Simulation summary

When monoclinic NbHfPt2Se8 [C2/m, No. 12] is calculated with r2SCAN+rVV10, the volume of the conventional unit cell is 545.9 Å³ and the number of atoms in the cell is 24.
We ran DFT (r2SCAN) on triclinic Li4Lu7HfTa4O23N [P1, No. 1] and found that its unit cell volume (40 atoms) is 506.8 Å³ and its volume per atom is 12.67 Å³.
We ran DFT-PBEsol on tetragonal Ag4Al3 [I4/mmm, No. 139] and found that its cell volume V is 226.7 Å³ and its number of formula units Z is 2.
When orthorhombic KSb(NO3)F3 [Pbca, No. 61] is calculated with DFT (r2SCAN), the volume of the unit cell (Z = 8) is 1115 Å³.
When orthorhombic FeAl [Imma, No. 74] is calculated with r2SCAN+rVV10, the unit cell volume is 101.1 Å³, the number of formula units Z is 4 and the volume per atom is 12.63 Å³.
We ran DFT (r2SCAN) on MoSi2 [Pnma] and found that its unit cell volume is 169.0 Å³, its number of formula units Z is 4 and its volume per atom is 14.08 Å³.
We ran DFT (r2SCAN) on orthorhombic La3RuIn [Fmmm, No. 69] and found that its unit cell volume (40 atoms) is 1145 Å³.
We ran GFN1-xTB (tight binding) on rhombohedral ZrTi6N7 [R-3m, No. 166] and found that its volume of the conventional unit cell (hexagonal axes) is 387.0 Å³ and its number of atoms in the cell is 42.
We ran DFT (r2SCAN) on Mn4RhIr [P4/mmm] and found that its cell volume is 84.30 Å³ and its number of atoms in the cell is 6.
We ran r2SCAN+D4 on orthorhombic CsAuZnSe2 [Cmme, No. 67] and found that its unit cell volume (Z = 4) is 573.2 Å³ and its volume per atom is 28.66 Å³.
We ran DFT-PBEsol on BaP2O6 [C2/c] and found that its volume of the conventional unit cell (Z = 4) is 457.1 Å³ and its volume per atom is 12.70 Å³.
We ran SevenNet-l3i5 (machine-learned potential) on triclinic Cs3KH4O4 [P1, No. 1] and found that its unit cell volume (12 atoms) is 230.1 Å³.
We ran r2SCAN+D3(BJ) on orthorhombic AlInO2Cl2 [Pmm2, No. 25] and found that its conventional cell volume (6 atoms) is 102.3 Å³ and its volume per atom is 17.04 Å³.
When monoclinic Nb5Co4Ge [P2/c, No. 13] is calculated with DFT (r2SCAN), the unit cell volume is 575.2 Å³ and the number of atoms in the cell is 40.
We ran r2SCAN0 on rhombohedral CsIO3 [R3m, No. 160] and found that its conventional cell volume (hexagonal axes) is 304.3 Å³ and its number of formula units Z is 3.
When H4NF [P63mc] is calculated with DFT (r2SCAN), the unit cell volume is 120.2 Å³ and the number of formula units Z is 2.
When orthorhombic ZrTiC2 [Pmmn, No. 59] is calculated with MACE-MPA-0 (machine-learned potential), the cell volume is 94.68 Å³ and the number of formula units Z is 2.
When CdZn2STe2 [I-4m2] is calculated with vdW-DF3-opt2, the volume of the conventional unit cell is 327.9 Å³, the number of atoms in the cell is 12 and the volume per atom is 27.33 Å³.
When tetragonal Pb4SSe2Te [P4/mmm, No. 123] is calculated with SevenNet-0 (machine-learned potential), the volume of the conventional unit cell (8 atoms) is 246.2 Å³ and the volume per atom is 30.77 Å³.
We ran DFT (LDA) on BaCaHf2O6 [Pm] and found that its unit cell volume is 137.1 Å³, its number of atoms in the cell is 10 and its volume per atom is 13.71 Å³.
When tetragonal K2Ca2BiAs [P4mm, No. 99] is calculated with rMS-RPBEl, the unit-cell volume is 237.3 Å³ and the number of formula units Z is 1.
When MgMnO3 [Cmcm] is calculated with DFT-PBEsol (remark: not the ground state), the cell volume V (Z = 4) is 270.2 Å³.
We ran DFT-PBEsol on orthorhombic TiNb2Mo3 [Cmmm, No. 65] and found that its unit cell volume (12 atoms) is 191.2 Å³ and its volume per atom is 15.93 Å³.
When hexagonal SrIr3Ge2 [P6/mmm, No. 191] is calculated with DFT (r2SCAN), the conventional cell volume is 106.4 Å³ and the number of formula units Z is 1.